Computed values

| Compound | Space group | Theory | Remark | Net magnetic moment [μB per formula unit] |
|---|---|---|---|---|
| trigonal Bi2Th5S13 | P-3m1 | r2SCAN+rVV10 | - | 0.00 |
| tetragonal NbRu | P4/mmm | DFT-r2SCAN | - | 0.4 |
| orthorhombic Sr3In2Ge | Cmcm | r2SCAN+rVV10 | - | 0.00 |
| Mn2CdSn | I4/mmm | r2SCAN+rVV10 | - | 0.00 |
| L10 CoPt | P4/mmm | PBEsol+SOC | - | 2.19 |
| tetragonal Ni6AlSi | P4/mmm | r2SCAN+SOC | - | 1.16 |
| hexagonal HoFe3Cu2 | P6/mmm | PBEsol+U | another spin order may be lower | 9.73 |
| monoclinic Pd3Sn4 | C2/m | DFT-r2SCAN | - | 0.00 |
| BaMg3Zn2 | P6/mmm | DFT-r2SCAN | - | 0.00 |
| honeycomb Li2IrO3 | - | DFT-PBEsol | in its own antiferromagnetic order | 0.00 |
| monoclinic Co5PtTe12 | C2/m | r2SCAN+rVV10 | - | 0.00 |
| BiNiO4 | I41md | r2SCAN+U | - | 1.00 |
| hexagonal LiBeSb | P63mc | DFT-PBEsol | - | 0.00 |
| cubic Ba2CeNiO6 | Fm-3m | r2SCAN+U | - | 0.00 |
| trigonal CrRhF6 | P-31c | GAM | another spin order may be lower | 3.00 |
| Fe2CoPt2 | I4mm | DFT-PBEsol | another spin order may be lower | 8.14 |